Simulation summary

Within r²SCAN, Mg6TiO8 in Fm-3m is found to have a conventional cell volume (60 atoms) of 598.5 Å³.

Within HSE06+D3(BJ), Nb4TeSe in Imma is found to have a conventional cell volume of 450.3 Å³ and a number of formula units Z of 4.

Within GGA-PBEsol, TiTaSi4 in F222 is found to have a conventional cell volume (Z = 4) of 337.4 Å³ and a volume per atom of 14.06 Å³.

TaMo5W3 in Imm2 was studied in r²SCAN, where its conventional cell volume (Z = 2) equals 288.2 Å³.

Bi2ZnB2O7 in Pba2 was studied in DFT-LDA, where its conventional cell volume (Z = 4) equals 559.2 Å³.

PdAuAgBi in R-3m was studied in r²SCAN, where its conventional cell volume (hexagonal axes) equals 463.1 Å³ and its number of atoms in the cell equals 24.

AuBe in Pm-3m was studied in r²SCAN, where its conventional cell volume (Z = 1) equals 25.55 Å³ and its volume per atom equals 12.77 Å³.

In2GaAsSb2 in P3m1 was studied in PET-OMat-S (machine-learned potential), where its conventional cell volume (6 atoms) equals 192.5 Å³.

Within PBE+D3(BJ), ZrGeTe in P4/nmm is found to have a conventional cell volume of 126.7 Å³ and a number of formula units Z of 2.

Hf2ZrSiO8 in I-4m2 was studied in GGA-PBEsol, where its conventional cell volume (Z = 2) equals 286.1 Å³.

M'-LuTaO4 in P2/c was studied in r²SCAN, where its conventional cell volume equals 143.3 Å³, its number of atoms in the cell equals 12 and its volume per atom equals 11.94 Å³.

Within r²SCAN+rVV10, CsTbS2 in P63/mmc is found to have a conventional cell volume (Z = 2) of 230.1 Å³.

Rh2NiAl3 in P4/mmm was studied in SevenNet-0 (machine-learned potential), where its conventional cell volume equals 78.65 Å³ and its number of atoms in the cell equals 6.

Within PBEsol+D3, Sr3La4O9 in R3 is found to have a conventional cell volume (hexagonal axes, Z = 3) of 866.3 Å³.

Within PET-OMAD-S (machine-learned potential), Lu5ScRu4Al2 in I4/mmm is found to have a conventional cell volume (24 atoms) of 447.8 Å³.

full-Heusler ScPd2Sn was studied in r²SCAN, where its conventional cell volume (16 atoms) equals 279.6 Å³ and its volume per atom equals 17.48 Å³.